First-principles data

Q: What does r2SCAN give for the (021) surface of Zr3NiO (Cmcm) (ending in Ni over Zr)?
A: The vacuum work function is 3.69 eV.

Q: What does r2SCAN with HSE06 band edges give for magnesium on the platinum site (Mg_Pt) in double perovskite La₂MgPtO₆ (remark: further charges may be stable)?
A: The unpaired electron count at charge -1 is 1 and the unpaired electron count at charge -2 is 0.00.

Task: estimate the r2SCAN result for Hf₂TcIn (Fm-3m).
Answer: bulk elastic modulus 155 GPa

Q: What does r2SCAN+rVV10 give for P63/mmc NbSe2(0001) on P-3m1 SrMg2Bi2(0001)?
A: The shortest film–substrate distance is 2.63 Å.